Calculated properties

Within HSE06, Nd2PdGeRu2O12 (space group P312) (remark: 4f levels left out) is found to have a theoretical band gap of 2.37 eV. A neutral O interstitial in La3SbO7 (space group Cmcm) (44-atom cell, from the pure elements) was studied in PBEsol, where its energy of formation equals 0.89 eV. Bi15Co13Zr15 (space group I-4m2) was studied in r²SCAN, where its cell volume per atom equals 20.4 Å3/atom. Ag5Mg (space group P-62m) was studied in r²SCAN, where its product of resistivity and electron mean free path along the least favourable axis equals 10.1 ×10⁻¹⁶ Ω m². C17H14AgClN2O5 (space group P21/m) was studied in HSE06, where its theoretical direct gap Eg^dir equals 2.66 eV and its theoretical E_gap with SO coupling equals 2.64 eV. TaMoS3Se (space group Pmc21) was studied in r²SCAN+rVV10, where its cell volume per atom equals 19.6 Å3/atom. Ag3IrTa4 (space group Pmmm) was studied in HSE06, where its theoretical band gap equals 0.00 eV. Within r²SCAN, the 119Sn Mössbauer parameters of GaLaSn2 (space group P4/mmm) is found to have a Sn isomer shift relative to CaSnO3 or SnO2 of 2.36 mm/s, a QS(Sn) of -1.40 mm/s, a zz component of the Sn electric-field-gradient tensor in its principal axis system of 15.9 ×10²¹ V/m² and an EFG asymmetry parameter η at the Sn site of 0.62. Sc2ZrPt9 (space group P4/mmm) was studied in r²SCAN, where its elastic shear modulus equals 100 GPa, its elastic modulus equals 262 GPa, its Poisson's coefficient ν equals 0.31, its theoretical density equals 16.8 g/cm³, its bulk modulus (K) equals 226 GPa and its universal elastic anisotropy index equals 0.31. Within r²SCAN, La8RuRh5 (space group I-4) is found to have a mean Bader basin volume V_Bader of La of 23.4 Å^3, a mean Bader basin volume V_Bader of Ru of 29.2 Å^3 and a mean Bader basin volume V_Bader of Rh of 29.1 Å^3. Within r²SCAN with HSE06 band edges, Se on Zn's site in MgZn7Se8 (space group F-43m) (site 4b at 0.5 0.5 0.5) is found to have a transition level ε(+2/+1) measured from the VBM of 0.27 eV, a transition level ε(+2/+1) measured down from the CBM of 2.22 eV, a transition level ε(+1/0) measured from the VBM of 0.70 eV, a transition level ε(+1/0) measured down from the CBM of 1.79 eV, a transition level ε(0/−1) measured from the VBM of 1.95 eV and a transition level ε(0/−1) measured down from the CBM of 0.54 eV. Within r²SCAN+U, CoCr2TiO6 (space group R3) is found to have a CBM effective mass of 6.30 m0.